DFT results

[r2SCAN+rVV10] orthorhombic Bi1 Br1 Cd1 Se2 in Pnma, #62: main component Vzz of the EFG tensor at Br = -16.3 ×10²¹ V/m², quadrupole asymmetry parameter for bromine = 0.28, magnitude of the Br quadrupole coupling constant = 122 MHz, highest Br NQR frequency = 61.6 MHz
[r2SCAN] Mo2NiRh in Pmmn: mean Bader basin volume V_Bader of Mo = 13.6 Å3, mean Bader basin volume V_Bader of Ni = 11.8 Å3, mean Bader basin volume V_Bader of Rh = 15.7 Å3
[HSE06+SOC] trigonal Ca3 S2 Te1 in P-3m1, #164, p-type transport: S (300 K, doping 1e+18 cm⁻³) = 443 uV/K, S (300 K, doping 1e+19 cm⁻³) = 251 uV/K, S (300 K, doping 1e+20 cm⁻³) = 87 uV/K, S (300 K, doping 1e+21 cm⁻³) = 17 uV/K
[r2SCAN] tetragonal Ni3 Rh4 Si1 in I4/mmm, #139: volume-normalized absorption cross section of a small nanosphere in water (400–700 nm) = 13 μm²/μm³, volume-normalized absorption cross section of a small nanosphere in water (700–1350 nm) = 3.2 μm²/μm³
[r2SCAN+rVV10] CaGe5Br12 in C2/m: mean Bader charge on calcium atoms = 1.54 e, mean Bader charge on germanium atoms = 1.00 e, mean Bader charge on bromine atoms = -0.54 e
[r2SCAN] monoclinic In3 Pd1 Pt1 in P2/m, #10: average DOS within approximately ±0.2 eV of the Fermi level = 0.242 states/eV per atom
[HSE06+SOC] MgTiTeO6 in P-31c, electrons: S (300 K, doping 1e+18 cm⁻³) = -526 uV/K, S (300 K, doping 1e+19 cm⁻³) = -330 uV/K, S (300 K, doping 1e+20 cm⁻³) = -152 uV/K, S (300 K, doping 1e+21 cm⁻³) = -51 uV/K
[r2SCAN+rVV10] monoclinic Al1 Au1 O6 W1 in C2/m, #12: V/N = 12.3 Å3/atom
[PBEsol] monoclinic Ag2 Bi1 In1 in Pm, #6, at 8 GPa: average DOS within approximately ±0.2 eV of the Fermi level = 0.325 states/eV per atom, mean magnitude of the group velocity on the Fermi surface = 8.782 10⁵ m/s
[PBEsol] tetragonal N1 Ni1 Si1 Y1(100) in P4/nmm, #129, 3.6 Å film: surface formation energy = 1.69 J m⁻²
[r2SCAN] CsLiBaF4 in Cmcm: density-of-states mass of conduction electrons = 0.66 mₑ, electron effective density of states (Nc) at 300 K = 1.4e+19 cm⁻³, CB1–CB2 separation = 0.57 eV, hole mass = 2.3 mₑ, hole DOS effective mass = 8.0 mₑ, valence band effective density of states Nv at 300 K = 5.7e+20 cm⁻³
[r2SCAN] orthorhombic Mn1 Pt8 in Immm, #71: formation energy from the elements = -0.22 eV per atom
[r2SCAN] monoclinic Ca3 Ga7 Ni4 in C2/m, #12: 3d-projected local density of states at the Fermi level per eV per calcium atom = 0.29, 3d-projected local density of states at the Fermi level per eV per nickel atom = 0.50, 4s-projected local density of states at the Fermi level per eV per gallium atom = 0.039, 4p-projected local density of states at the Fermi level per eV per gallium atom = 0.35
[r2SCAN] tetragonal Ca2 Cu4 Ge3 Zn1 in P-4m2, #115: electronic DOS at the Fermi energy = 0.39 per eV per atom
[r2SCAN] Mg2V2O7 in P-1, -3% biaxial strain in the (001) plane: strain energy = 12.96 meV atom⁻¹, ⟨σ∥⟩ (tension positive) = -5.748 GPa
[r2SCAN] V12AlAs3 in Pmmm: vanadium 3d occupation number per atom = 4.1, occupied V 3d band center relative to the Fermi level = -1.46 eV, aluminum 3p occupation number per atom = 2.6, occupied Al 3p band center relative to the Fermi level = -2.44 eV, arsenic 4s occupation number per atom = 1.5, occupied As 4s band center relative to the Fermi level = -12.45 eV